1. Hf2ON2 (I4/mmm): DFT-r2SCAN implicit (volume expansion) part of the temperature derivative of the energy gap at 300 K -0.10 meV/K, band gap shift due to zero-point lattice expansion -15 meV, lattice-expansion term of the band-gap renormalisation at 300 K -35 meV
2. double perovskite PtZnLa2O6: DFT-r2SCAN phonon-induced slope of Eg(T) at 300 K without thermal expansion -0.59 meV/K, zero-point vibrational correction to the bandgap without lattice expansion -355 meV, electron-phonon renormalization of the band gap at 300 K (fixed lattice) -444 meV
3. zinc-blende CdSe (F-43m): DFT-r2SCAN phonon-induced slope of Eg(T) at 300 K without thermal expansion -0.35 meV/K, zero-point vibrational correction to the bandgap without lattice expansion -49 meV, electron-phonon renormalization of the band gap at 300 K (fixed lattice) -134 meV
4. perovskite YGaO3 (Pnma): DFT-r2SCAN implicit (volume expansion) part of the temperature derivative of the energy gap at 300 K -0.23 meV/K, band gap shift due to zero-point lattice expansion -80 meV, lattice-expansion term of the band-gap renormalisation at 300 K -116 meV
5. GaMg2CuSe4 (I-42m, No. 121): DFT-r2SCAN phonon-induced slope of Eg(T) at 300 K without thermal expansion -0.41 meV/K, zero-point vibrational correction to the bandgap without lattice expansion -77 meV, electron-phonon renormalization of the band gap at 300 K (fixed lattice) -161 meV
6. IrSbTe (P2_13, No. 198): DFT-r2SCAN implicit (volume expansion) part of the temperature derivative of the energy gap at 300 K 0.04 meV/K, band gap shift due to zero-point lattice expansion 6 meV, lattice-expansion term of the band-gap renormalisation at 300 K 15 meV
7. calciotantite (Ta4CaO11): DFT-r2SCAN phonon-induced slope of Eg(T) at 300 K without thermal expansion -0.57 meV/K, zero-point vibrational correction to the bandgap without lattice expansion -575 meV, electron-phonon renormalization of the band gap at 300 K (fixed lattice) -670 meV
8. wollastonite (CaSiO3) (P-1): DFT-r2SCAN phonon-induced slope of Eg(T) at 300 K without thermal expansion -0.97 meV/K, zero-point vibrational correction to the bandgap without lattice expansion -720 meV, electron-phonon renormalization of the band gap at 300 K (fixed lattice) -881 meV
9. delafossite CuAlO2 (R-3m): DFT-r2SCAN phonon-induced slope of Eg(T) at 300 K without thermal expansion -0.34 meV/K, zero-point vibrational correction to the bandgap without lattice expansion -276 meV, electron-phonon renormalization of the band gap at 300 K (fixed lattice) -340 meV